Simulation summary

compound  space group  case  theory  remark  result
As₂Se₂S  C2/m  hole transport  r²SCAN + spin-orbit coupling  The undoped crystal's own electrons and holes change the coefficient by 10 μV/K or more up to 10¹⁸ per cm³ at 600 K and up to 10¹⁹ at 900 K, and the second set's often at heavier doping and lower temperature too. Those values, of which some even have their sign reversed, hang on the gap, and on giving electrons and holes the same relaxation time. r2SCAN usually makes a gap too narrow. HSE06 gives these bands a gap of 1.08 eV  Seebeck coefficient at 300 K (doping 1e+18 per cm³) 535 μV/K; Seebeck coefficient at 300 K (doping 1e+19 per cm³) 341 μV/K; Seebeck coefficient at 300 K (doping 1e+20 per cm³) 174 μV/K; Seebeck coefficient at 300 K (doping 1e+21 per cm³) 58 μV/K
Zr2Ni3CuAl2  P3m1  -  r²SCAN  -  plasma frequency 3.42 eV; rms Fermi velocity 4.29 ×10⁵ m/s; resistivity times mean free path 18.9 ×10⁻¹⁶ Ω m²; lowest plasma frequency 2.14 eV; highest plasma frequency 3.90 eV; resistivity times mean free path along best axis 14.9 ×10⁻¹⁶ Ω m²
TiMn₂B₄  Immm  -  PBEsol+DMFT at 600 K with a fixed double counting, paramagnetic  -  paramagnet's gap by DMFT 0.0 eV; largest instantaneous local moment along one axis by DMFT 2.46 μB; paramagnet's largest lasting local moment along one axis by DMFT 1.67 μB
YMgNpO₆  P3̄1c  -  r²SCAN shifted to the HSE06 gap + spin-orbit coupling  -  refractive index at long wavelengths 2.10; electronic permittivity 4.40; refractive index at 589 nm 2.19; birefringence at long wavelengths 0.083; birefringence at 589 nm 0.098; onset of direct absorption at 1 per μm 2.73 eV
HfS₂Br₂  C2/m  two-dimensional (2D) nanosheet, 2 layers  PET-OMat-S+D3(BJ) (machine-learned potential)  -  cleavage energy 0.26 J/m2
Ti6CuGa5  Cmmm  -  r²SCAN  -  elastic constant (C11) 186 GPa; elastic constant (C12) 83.5 GPa; elastic constant (C13) 101 GPa; elastic constant (C22) 188 GPa; elastic constant (C23) 105 GPa; elastic constant (C33) 173 GPa
Ag2ZnGeS4  I-42m  -  HSE06  -  highest zone-centre vibration of the computed cell 383.3 cm⁻¹
ZnV₃O₇  P1̄  at 300 K  r²SCAN+U  -  median speed (heat carriers along the best direction) 2.2 km/s; median lifetime (heat carriers along the best direction) 3.7 ps
Li2AgSn2  I41/amd  holes  r²SCAN + spin-orbit coupling  The undoped crystal's own electrons and holes change the coefficient by 10 μV/K or more up to 10²¹ per cm³ at 300 K, up to 10²¹ at 600 K and up to 10²¹ at 900 K, and the second set's often at heavier doping and lower temperature too. Those values hang on the overlap, and on giving electrons and holes the same relaxation time. r2SCAN can close a real gap  Seebeck coefficient at 300 K (doping 1e+20 per cm³) 6 μV/K; Seebeck coefficient at 300 K (doping 1e+21 per cm³) 5 μV/K
Rb2Sr(SeO4)2  R-3m  electrons  r²SCAN + spin-orbit coupling  -  Seebeck coefficient at 600 K (doping 1e+18 per cm³) -501 μV/K; Seebeck coefficient at 600 K (doping 1e+19 per cm³) -305 μV/K; Seebeck coefficient at 600 K (doping 1e+20 per cm³) -130 μV/K
Mo3Pt2Cu3  P-4m2  -  WC  -  volume 14.0 Å³/atom
Tl3SmBi2Se6  C2/m  -  HSE06  4f levels left out  calculated least direct gap 1.63 eV
TaVPt₆  P4/mmm  -  r²SCAN  -  electrons per atom (filled shells, Ta 5d) 3.8; band centre from the Fermi level (filled shells, Ta 5d) -4.47 eV; electrons per atom (filled shells, V 3d) 3.7; band centre from the Fermi level (filled shells, V 3d) -2.16 eV; electrons per atom (filled shells, Pt 5d) 8.9; band centre from the Fermi level (filled shells, Pt 5d) -4.13 eV
Zr₃In₇  C2/m  -  r²SCAN  -  interband ε2 (3 eV) 19; interband ε2 (5 eV) 12
Ta₂Se/ML GaS junction  -  -  r²SCAN+rVV10 with HSE06 band edges  this method failed a lab check: a barrier's change between two contacts, against spectra  electron barrier 0.38 eV; hole barrier 2.895 eV
CuAlBr₄  P4̄2c  -  r²SCAN+rVV10  -  net magnetic moment 0.00 μB/atom
K₄Hf₅O₁₂  P3̄m1  -  r²SCAN  -  hole mass (in the ab plane) 1.5 m_e
Ba₃Te₂Se  P3̄m1  -  r²SCAN + spin-orbit coupling  -  undoped Seebeck coefficient (900 K) -495 μV/K
La₃ZnAlS₇  P6₃  -  r²SCAN  -  energy above hull 7 meV/atom; cohesive energy 5.15 eV/atom; density 4.35 g/cm³
LaCo₆Si₆  P6/mmm  -  r²SCAN  -  permittivity at 633 nm (ε1) 4.1; permittivity at 633 nm (ε2) 11
ScGe2  Cmcm  (111) surface  r²SCAN  on (111), next to Ge and Sc  barrier to splitting gaseous H2 in r2SCAN 0.7 eV; barrier to splitting adsorbed H2 in r2SCAN 0.89 eV; transition-state energy for splitting H2 in r2SCAN 0.70 eV; energy of H2's fragments side by side in r2SCAN 0.19 eV
Li₂AgInCl₆  R3  substitutional Pb on the In site, 1 in 4  PBEsol  doubtful  substitution energy 1.17 eV
AlGeTaO₆  P4₂nm  -  HSE06  -  calculated band gap 3.79 eV
Zn₂Fe₇O₁₂  I4₁/amd  -  r²SCAN+U  -  bulk over shear modulus 2.56; longitudinal sound speed 7.30 km/s; transverse sound speed 3.70 km/s; mean sound speed 4.15 km/s; Debye temperature 558 K; minimum lattice thermal conductivity 1.7 W/(m K)
Ti₄AlSn  C2/m  -  HSE06  -  formation energy -0.33 eV/atom
W₇Mo  Im3̄m  at 600 K  r²SCAN  -  median free path (heat carriers) 51 nm; median speed (heat carriers) 2.6 km/s; median lifetime (heat carriers) 23 ps
alpha-KNO3  Pnma  -  r²SCAN  -  electron density of states mass 2.2 m_e; effective density of conduction states at 300 K 8.1e+19 per cm³; distance to the next conduction band 0.12 eV; hole mass 6.7 m_e; hole density of states mass 11 m_e; effective density of valence states at 300 K 9e+20 per cm³
TaMo  Pm3̄m  -  r²SCAN  -  formation energy -0.20 eV/atom
Y₃In₃HfSe₈  R3̄m  -  HSE06 + spin-orbit coupling  -  undoped conductivity over relaxation time (300 K) 1.4e-05 ×10¹⁸ per Ω m s; undoped conductivity over relaxation time (600 K) 0.013 ×10¹⁸ per Ω m s; undoped conductivity over relaxation time (900 K) 0.15 ×10¹⁸ per Ω m s
Rb5IBr4  Immm  -  r²SCAN+rVV10  -  energy above hull 9 meV/atom; cohesive energy 3.07 eV/atom; density 3.47 g/cm³; formation energy with spin-orbit coupling -1.916 eV/atom
Sc₃MgRh₄  R3̄m  -  r²SCAN  -  electrons per atom (filled shells, Sc 3d) 1.8; band centre from the Fermi level (filled shells, Sc 3d) -2.55 eV; electrons per atom (filled shells, Rh 4d) 8.5; band centre from the Fermi level (filled shells, Rh 4d) -2.56 eV
C₄H₄GaI₃N₂  P1̄  +1.6% biaxial strain in the (001) plane, other dimensions held  rVV10  -  energy relative to the unstrained cell 0.733 meV/atom; mean in-plane stress, positive in tension 0.363 GPa